Calculated properties

With PET-OMat-S (machine-learned potential), we obtain for trigonal Mg3HgS4 [P3m1, No. 156] a unit-cell volume of 192.2 Å³, a number of formula units Z of 1 and a volume per atom of 24.03 Å³. With Stillinger-Weber (force field), we obtain for monoclinic Cd3HgZn2TeSe5 [Cm, No. 8] a conventional cell volume (24 atoms) of 648.9 Å³ and a volume per atom of 27.04 Å³. Calculations on Ge2BiSb3Te4Se4 [Cm] with PET-OMat-S (machine-learned potential) yield a volume of the conventional unit cell (Z = 2) of 893.6 Å³ and a volume per atom of 31.91 Å³. With DFT (PBE), we obtain for scheelite-type hafnium(IV) silicate [I4_1/a, No. 88] a unit cell volume of 235.2 Å³, a number of atoms in the cell of 24 and a volume per atom of 9.799 Å³. Calculations on tetragonal CsLiCdS2 [I-4m2, No. 119] with TM yield a volume of the unit cell of 249.8 Å³ and a number of atoms in the cell of 10. With BLYP, we obtain for rhombohedral BiAuTe2 [R-3m, No. 166] a cell volume V (hexagonal axes, Z = 3) of 532.0 Å³. With DFT-LDA, we obtain for tetragonal CsAgMgSe2 [P-4m2, No. 115] a unit-cell volume of 145.5 Å³ and a number of atoms in the cell of 5. Calculations on rhombohedral disilicon hexabromide [R-3, No. 148] with HSE06+D3 (remark: doubtful: two programs disagree under rev-vdW-DF2) yield a volume of the conventional unit cell (hexagonal axes, 24 atoms) of 880.7 Å³. Calculations on rhombohedral ordered In0.2Ga0.8As [R3m, No. 160] with GFN1-xTB (tight binding) yield a volume of the unit cell (hexagonal axes, 30 atoms) of 727.6 Å³ and a volume per atom of 24.25 Å³. With SevenNet-0 (machine-learned potential), we obtain for tetragonal HfPd4In3 [I4/mmm, No. 139] (remark: doubtful: it relaxed to a cell whose proportions differ from the given one's by over 8%) a volume of the conventional unit cell of 288.8 Å³ and a number of formula units Z of 2. Calculations on wurtzite Si0.5Ge0.5 [P6_3mc, No. 186] with DFT (PBEsol) yield a unit-cell volume of 85.69 Å³ and a number of atoms in the cell of 4. With vdW-DF2, we obtain for tetragonal MgHg3S4 [P-4m2, No. 115] a cell volume of 224.2 Å³ and a number of formula units Z of 1. Calculations on WMo2 [C2/m] with EAM (force field) yield a volume of the unit cell (12 atoms) of 189.5 Å³. With SevenNet-0 (machine-learned potential), we obtain for Sr4Al5Zn [Amm2] (remark: doubtful: it relaxed to a cell whose proportions differ from the given one's by over 8%) a unit cell volume (20 atoms) of 608.5 Å³. Calculations on monoclinic AgBiO2 [P2_1/m, No. 11] with SevenNet-l3i5 (machine-learned potential) yield a volume of the unit cell of 152.7 Å³, a number of formula units Z of 2 and a volume per atom of 19.09 Å³. With DFT (PBE), we obtain for tetragonal TaW2 [I4/mmm, No. 139] a cell volume V of 99.74 Å³ and a number of atoms in the cell of 6. Calculations on K2TaF7 [Pnma] with r2SCAN meta-GGA yield a volume of the conventional unit cell (40 atoms) of 646.0 Å³. Calculations on Cu2NiSn [Cmcm] with DFT (PBE) yield a unit cell volume (16 atoms) of 223.6 Å³. With DFT (PBEsol), we obtain for Ti2N2O [Cmc21] a unit cell volume (Z = 4) of 324.7 Å³. With PET-MAD-S 1.6 (machine-learned potential), we obtain for orthorhombic Cs2Te3 [Immm, No. 71] a unit cell volume (10 atoms) of 439.1 Å³. With r2SCAN+rVV10, we obtain for KGaS2 [C2/c] a cell volume (Z = 16) of 1558 Å³ and a volume per atom of 24.34 Å³. With SevenNet-l3i5 (machine-learned potential), we obtain for triclinic ordered AgGaSe0.5S1.5 [P1, No. 1] (remark: doubtful) a cell volume V of 372.8 Å³, a number of atoms in the cell of 16 and a volume per atom of 23.30 Å³. Calculations on TiPt2Se4Te2 [Cm] with BEEF-vdW yield a unit cell volume (Z = 2) of 457.7 Å³. With MACE-MPA-0 (machine-learned potential), we obtain for ScAu2MnO4 [P-3m1] a unit cell volume (Z = 1) of 110.5 Å³. Calculations on orthorhombic In5GaAs4Sb2 [Pmm2, No. 25] with r2SCAN meta-GGA yield a volume of the conventional unit cell (12 atoms) of 355.6 Å³. Calculations on trigonal GaVC2 [P3m1, No. 156] with SevenNet-l3i5 (machine-learned potential) yield a cell volume (Z = 2) of 93.35 Å³. Calculations on monoclinic Pr2Te4O11 [C2/c, No. 15] with r2SCAN0 yield a unit-cell volume (68 atoms) of 1055 Å³. With DFT (PBEsol), we obtain for wurtzite boron antimonide a unit cell volume (Z = 2) of 70.66 Å³. Calculations on orthorhombic GeWTe3 [Pnma, No. 62] with r2SCAN+rVV10 yield a conventional cell volume (20 atoms) of 543.6 Å³. With GFN1-xTB (tight binding), we obtain for SiC3 [P-4m2] a volume of the unit cell of 32.83 Å³ and a number of formula units Z of 1. With DFT (PBEsol), we obtain for monoclinic Nb2S5 [C2/m, No. 12] a unit cell volume (Z = 16) of 2580 Å³. With PBE+D3(BJ), we obtain for ZrSnS4 [C2/m] a conventional cell volume of 268.6 Å³ and a number of formula units Z of 2.